crystal; symmetry; theory; result
monoclinic InIrSe3; C2/m, monoclinic; r²SCAN; "n(In 5s) per atom summed over filled states 1.1; centre of gravity of the occupied In 5s states with respect to the top of the valence band -6.08 eV; n(In 5p) per atom summed over filled states 1.6; n(Ir 5d) per atom summed over filled states 7.7; centre of gravity of the occupied Ir 5d states with respect to the top of the valence band -2.84 eV; n(Se 4p) per atom summed over filled states 4.4"
triclinic C15H20O4S; P-1, triclinic; r2SCAN+rVV10; "n(S 3p) per atom summed over filled states 1.7; centre of gravity of the occupied S 3p states with respect to the top of the valence band -7.16 eV"
monoclinic HgAsP; Cm, monoclinic; r2SCAN+rVV10; "n(Hg 5d) per atom summed over filled states 9.9; Hg 5d-band center vs. EF (occupied states) -7.55 eV; n(As 4s) per atom summed over filled states 1.8; As 4s-band center vs. EF (occupied states) -11.13 eV; n(As 4p) per atom summed over filled states 3.5; As 4p-band center vs. EF (occupied states) -3.99 eV"
monoclinic K3Pu2ZrS6; C2/m, monoclinic; r2SCAN+rVV10; "n(S 3p) per atom summed over filled states 4.8; S 3p-band center vs. EF (occupied states) -3.91 eV"
triclinic RuAs3O9; P-1, triclinic; r²SCAN; "n(Ru 4d) per atom summed over filled states 6.1; centre of gravity of the occupied Ru 4d states with respect to the top of the valence band -2.39 eV; n(As 4s) per atom summed over filled states 0.6; centre of gravity of the occupied As 4s states with respect to the top of the valence band -11.31 eV; n(As 4p) per atom summed over filled states 1.1; centre of gravity of the occupied As 4p states with respect to the top of the valence band -7.35 eV"
BaAu12Al6; R-3m; r²SCAN; "n(Ba 5p) per atom summed over filled states 6.0; Ba 5p-band center vs. EF (occupied states) -13.72 eV; n(Au 5d) per atom summed over filled states 9.7; Au 5d-band center vs. EF (occupied states) -5.08 eV; n(Al 3p) per atom summed over filled states 2.5; Al 3p-band center vs. EF (occupied states) -4.14 eV"
Hf2Ni3Al5; Cmc21; r²SCAN; "n(Hf 5d) per atom summed over filled states 3.2; Hf 5d-band center vs. EF (occupied states) -2.47 eV; n(Ni 3d) per atom summed over filled states 8.9; Ni 3d-band center vs. EF (occupied states) -2.36 eV; n(Al 3p) per atom summed over filled states 2.3; Al 3p-band center vs. EF (occupied states) -3.49 eV"
Ba6PuO8; Fm-3m; r2SCAN+U; "n(Ba 5p) per atom summed over filled states 5.9; centre of gravity of the occupied Ba 5p states with respect to the top of the valence band -12.01 eV; n(Pu 6d) per atom summed over filled states 1.5; centre of gravity of the occupied Pu 6d states with respect to the top of the valence band -2.82 eV; n(Pu 5f) per atom summed over filled states 4.8; centre of gravity of the occupied Pu 5f states with respect to the top of the valence band -1.16 eV"